* Li (space group Im-3m): PBEsol unit cell volume 40.29 Å³, number of atoms in the cell 2
* CaS (space group F-43m): r2SCAN unit cell volume 248.3 Å³, number of formula units Z 4
* Ta7Ag6 (space group R-3m): PBEsol unit cell volume (hexagonal axes, Z = 3) 669.0 Å³
* LaPdSi (space group I41md): MS1 unit cell volume 266.3 Å³, number of atoms in the cell 12, volume per atom 22.19 Å³
* Ti4C2SSe (space group P-6m2): vdW-DF2 unit cell volume 111.4 Å³, number of formula units Z 1, volume per atom 13.93 Å³
* Ta6BCN (space group P312): r2SCAN unit cell volume (9 atoms) 125.0 Å³
* Bi3Al3W2S13 (space group P312): HSE06+D3 unit cell volume 903.4 Å³, number of formula units Z 2
* Nb2NiAs (space group P21/m): HSE06 unit cell volume 121.1 Å³, number of atoms in the cell 8
* WCu (space group R-3m): SevenNet-0 (machine-learned potential) unit cell volume (hexagonal axes) 88.21 Å³, number of formula units Z 3, volume per atom 14.70 Å³
* KBiTi2O6 (space group Pmm2): PBE unit cell volume (10 atoms) 139.6 Å³
* Ti4NbCu3 (space group P4/mmm): PBEsol unit cell volume 117.8 Å³, number of formula units Z 1
* CoFe7 (space group Fm-3m): r2SCAN (remark: doubtful) unit cell volume (32 atoms) 384.2 Å³, volume per atom 12.01 Å³
* ScAl4Ti5N10 (space group P3m1): r2SCAN unit cell volume 201.2 Å³, number of atoms in the cell 20
* SnSi2O6 (space group C2): rigid-ion Morse (force field) unit cell volume 266.6 Å³, number of formula units Z 2
* Li4CaCdO4 (space group P2/m): r2SCAN unit cell volume 102.3 Å³, number of atoms in the cell 10, volume per atom 10.23 Å³
* NaMg3Al6Si6O18(BO3)3(OH)4 (space group R3m): r2SCAN unit cell volume (hexagonal axes) 1586 Å³, number of atoms in the cell 162, volume per atom 9.790 Å³
* Sc3InN4 (space group R-3m): PBEsol unit cell volume (hexagonal axes) 275.6 Å³, number of formula units Z 3
* CaO2 (space group I4/mmm): PET-OMat-S (machine-learned potential) unit cell volume (Z = 2) 77.02 Å³
* YScInN3 (space group Imm2): PBEsol unit cell volume 152.6 Å³, number of atoms in the cell 12, volume per atom 12.72 Å³
* ZrSeS (space group P3m1): B3LYP (remark: it relaxed far from the starting structure) unit cell volume 128.0 Å³, number of formula units Z 1, volume per atom 42.66 Å³
* RaTiO3 (space group R3m): r2SCAN unit cell volume (hexagonal axes) 208.7 Å³, number of formula units Z 3
* clinopyroxene LiCrGe2O6 (space group P21/c): r²SCAN+D4 unit cell volume (Z = 4) 428.4 Å³
* PbZr4N3 (space group P63/mmc): r2SCAN unit cell volume (16 atoms) 238.6 Å³
* Cu3Se2 (space group Cmm2): PBE (remark: doubtful: it relaxed to a cell whose proportions differ from the given one's by over 8%) unit cell volume 358.2 Å³, number of formula units Z 4